{"compound": "La4Ni2Pd5", "space_group": "P2/m", "method": "DFT (r2SCAN)", "n(La 5d) per atom summed over filled states": 2.1, "EF-referenced center of mass of the occupied La 5d partial DOS [eV]": -2.48, "n(La 4f) per atom summed over filled states": 0.2, "EF-referenced center of mass of the occupied La 4f partial DOS [eV]": -2.18, "n(Ni 3d) per atom summed over filled states": 8.9, "EF-referenced center of mass of the occupied Ni 3d partial DOS [eV]": -1.59}
{"compound": "Li2SnI6", "space_group": "P-31m", "method": "r2SCAN+rVV10", "volume [Å³/atom]": 34.6}
{"compound": "Ba3(BO3)P", "space_group": "P63/mmc", "method": "DFT (r2SCAN)", "Δa/a (%) per 1% ΔV/V": 0.20, "relative change in cell parameter c (%) for a relative volume change of 1%": 0.60}
{"compound": "LaPd4In2Sn", "space_group": "R-3m", "method": "DFT (r2SCAN)", "PDOS(EF) of tin 5p orbitals per eV per atom of Sn": 0.38}